We ran r2SCAN+rVV10 on Mg2SiO4(100) with a Pt2Si(101) overlayer and found that its d_min (film–substrate) is 2.27 angstrom and its interface dipole Δ is 1.23 eV.
When B6As(01-12) with a Ni3Sn4(100) overlayer is calculated with r2SCAN+rVV10, the d_min (film–substrate) is 2.13 angstrom.
When P4/nmm HfSiS(001) on P4/nmm LaCuOS(001) is calculated with r2SCAN+rVV10, the d_min (film–substrate) is 2.24 angstrom and the interface dipole Δ is 0.33 eV.
When Ba2ZrS4(001) with a NbB(010) overlayer is calculated with r2SCAN+rVV10, the d_min (film–substrate) is 2.61 angstrom and the interface dipole Δ is 1.38 eV.
When Ag2SeO4(001) with a Ti3Al(0001) overlayer is calculated with r2SCAN+rVV10, the d_min (film–substrate) is 1.82 angstrom and the interface dipole Δ is -1.00 eV.
We ran r2SCAN+rVV10 on InGaN2(010) [wurtzite (10-10)] with a NbPd3(112) overlayer and found that its d_min (film–substrate) is 1.99 angstrom and its interface dipole Δ is 0.92 eV.
We ran r2SCAN+rVV10 on Ca2SnO4(101) with a CrB(111) overlayer and found that its d_min (film–substrate) is 1.40 angstrom and its interface dipole Δ is 2.72 eV.
We ran r2SCAN+rVV10 on P42/mnm MoO2(101) on F-43m AlSb(110) and found that its d_min (film–substrate) is 1.76 angstrom and its interface dipole Δ is -1.06 eV.
When Ba2In2O5(100) with an InP(110) overlayer is calculated with r2SCAN+rVV10, the d_min (film–substrate) is 2.05 angstrom and the interface dipole Δ is 1.02 eV.
When YAlO3(100) with a hexagonal NbN(10-10) overlayer is calculated with r2SCAN+rVV10, the d_min (film–substrate) is 2.08 angstrom and the interface dipole Δ is 0.886 eV.
We ran r2SCAN+rVV10 on PtO2(110) with a PdHg(101) overlayer and found that its d_min (film–substrate) is 2.07 angstrom and its interface dipole Δ is -2.58 eV.
When LiBr(100) with a Cr5B3(001) overlayer is calculated with r2SCAN+rVV10, the d_min (film–substrate) is 2.69 angstrom and the interface dipole Δ is 1.77 eV.
When NbAs(001) with a NbPd3(001) overlayer is calculated with r2SCAN+rVV10, the d_min (film–substrate) is 2.51 angstrom.
When InGaP2(112) [zincblende (110)] with a PtSi(101) overlayer is calculated with r2SCAN+rVV10, the d_min (film–substrate) is 2.27 angstrom and the interface dipole Δ is 0.32 eV.
When MgS(100) with a Cu(100) overlayer is calculated with r2SCAN+rVV10, the d_min (film–substrate) is 2.59 angstrom and the interface dipole Δ is 1.44 eV.
We ran r2SCAN+rVV10 on Fm-3m Cu(110) on R3m CsGeI3(11-20), fit 2 and found that its d_min (film–substrate) is 2.46 angstrom and its interface dipole Δ is -0.897 eV.